Computed values

| compound | space group | functional | remark | result |
|---|---|---|---|---|
| LaNi2As2 | I4/mmm | PBEsol | - | volume of the unit cell (10 atoms) 167.7 Å³ |
| Sb | Im-3m | PET-OMat-S (machine-learned potential) | - | volume of the unit cell 54.54 Å³; number of atoms in the cell 2; volume per atom 27.27 Å³ |
| MnCuK2F6 | P4mm | PBE+U | - | cell volume V (10 atoms) 145.3 Å³; volume per atom 14.53 Å³ |
| TiSnPb2O6 | P4/mmm | MACE-MPA-0 (machine-learned potential) | - | conventional cell volume 132.4 Å³; number of formula units Z 1 |
| LaGd3Y4Bi4 | C2/m | r2SCAN | - | cell volume V 723.1 Å³; number of atoms in the cell 24; volume per atom 30.13 Å³ |
| WSnCoO6 | P-31c | r2SCAN+U+rVV10 | - | cell volume (Z = 2) 205.7 Å³ |
| InGaO3 | Cm | PBEsol | - | conventional cell volume (Z = 4) 240.7 Å³ |
| Cr7Ho8SbO32 | I222 | r2SCAN+U | - | cell volume (Z = 2) 1260 Å³ |
| NiS (nickel(II) sulfide) | Fm-3m | r2SCAN | - | unit cell volume (8 atoms) 104.2 Å³ |
| Mg3STe2 | P-3m1 | PBEsol | - | unit-cell volume (Z = 1) 137.1 Å³; volume per atom 22.85 Å³ |
| AlAgNi | Cmcm | r2SCAN | doubtful: it relaxed to a cell whose proportions differ from the given one's by over 8% | volume of the unit cell 172.5 Å³; number of formula units Z 4 |
| In2Ga2Sb3P | R3m | SevenNet-l3i5 (machine-learned potential) | - | conventional cell volume (hexagonal axes, 24 atoms) 732.6 Å³ |
| Zn4Pt5Nb | P4/mmm | r2SCAN | - | volume of the unit cell 145.6 Å³; number of formula units Z 1 |
| Mn2Co4GeSi | Amm2 | r2SCAN | - | cell volume V 180.3 Å³; number of atoms in the cell 16 |
| Al3V5Ta4 | Amm2 | r2SCAN | - | volume of the conventional unit cell 365.3 Å³; number of atoms in the cell 24 |
| Nb2SrBa3O9 | P-3m1 | PBEsol | - | unit cell volume (Z = 1) 231.9 Å³ |
| Zr6O3N | R-3 | SevenNet-l3i5 (machine-learned potential) | - | unit cell volume (hexagonal axes, 60 atoms) 868.9 Å³ |
| Pd3AgTe6 | R3 | r2SCAN+rVV10 | - | cell volume (hexagonal axes, 30 atoms) 753.3 Å³; volume per atom 25.11 Å³ |
| AlSr2SbO6 | I4/m | r2SCAN+rVV10 | - | cell volume (Z = 2) 232.8 Å³ |
| perovskite potassium zinc fluoride | Pm-3m | PBEsol | - | unit cell volume (Z = 1) 66.83 Å³ |
| Cu2LuLa3O8 | P4mm | r2SCAN+U | - | cell volume 191.7 Å³; number of atoms in the cell 14 |
| LuCd4O10B3 | Cm | r2SCAN+D3 | - | cell volume (Z = 2) 418.3 Å³; volume per atom 11.62 Å³ |
| AgCu3Br4 | P-43m | GFN1-xTB (tight binding) | - | volume of the unit cell (8 atoms) 208.7 Å³; volume per atom 26.09 Å³ |
| Y2Mn2O5 | I4/mmm | r2SCAN+U | - | cell volume (Z = 2) 287.5 Å³ |
| 4H-barium ruthenate | - | r2SCAN | - | unit cell volume 273.0 Å³; number of formula units Z 4 |
| Ga2InTlBr8 | I-4m2 | r2SCAN+rVV10 | - | unit cell volume 873.4 Å³; number of formula units Z 2 |
| CrLiAsI | P3m1 | PBE | - | unit-cell volume 87.35 Å³; number of atoms in the cell 4 |
| Pt3Si2 | Cmcm | PET-OMat-S (machine-learned potential) | - | unit cell volume (Z = 4) 304.6 Å³ |
| Mn3K2Br8 | C2/m | r2SCAN+U+rVV10 | - | volume of the unit cell 811.7 Å³; number of atoms in the cell 26 |
| ScBN2 | R3 | PET-OMAD-S (machine-learned potential) | - | unit-cell volume (hexagonal axes, Z = 9) 417.3 Å³ |
| SnCaSrO4 | Pmc2_1 | PBEsol | - | unit cell volume (Z = 2) 193.0 Å³; volume per atom 13.78 Å³ |
| Ga3Co2Ca | P6/mmm | r2SCAN | - | unit-cell volume (Z = 1) 95.64 Å³ |